DFT results

| Compound | Symmetry | Functional | Result |
|---|---|---|---|
| tetragonal LiMg5Mn2Se8 | I-4m2, No. 119 | r2SCAN | cell volume V 819.5 Å³; number of formula units Z 2 |
| rhombohedral Li4CaP2 | R-3m, No. 166 | r2SCAN | cell volume V (hexagonal axes, 21 atoms) 347.8 Å³ |
| TeAsI | C2 | MACE-MPA-0+D3(BJ) (machine-learned potential) | cell volume V (24 atoms) 760.0 Å³ |
| monoclinic HfTi4Nb | P21/m, No. 11 | r2SCAN | cell volume V (Z = 2) 222.2 Å³ |